Calculated properties

Task: estimate the r2SCAN result for a (101) slab of TaLi2O3 [Immm] (top layer a half layer of TaO, then LiO).
Answer: electron work function 2.83 eV

Q: What does r2SCAN give for a (110) slab of PdScMg2 [F-43m] (9.4 Å film)?
A: The electron work function is 3.53 eV.

Q: What does r2SCAN give for a (100) slab of Be13Tm [Fm-3c] (top layer 2 Be, then 2 Be and 5 Be)?
A: The electron work function is 5.00 eV.

Q: What does r2SCAN give for a (101) slab of Mg4Sr [I4/m] (12.8 Å film)?
A: The electron work function is 3.52 eV.

Q: What does r2SCAN give for a (011) slab of NiCoMg [Imma]?
A: The electron work function is 3.42 eV.

Q: What does r2SCAN give for a (100) slab of LaCF [C2/m] (top layer C, then C)?
A: The electron work function is 4.78 eV.

Q: What does BLYP give for a (110) slab of Ru3Ti2Y [P4/mmm] (8.8 Å film)?
A: The electron work function is 3.12 eV.

Q: What does r2SCAN+D3(BJ) give for a (10-10) slab of Nb2ScB6 [P6/mmm] (9.3 Å film)?
A: The electron work function is 4.89 eV.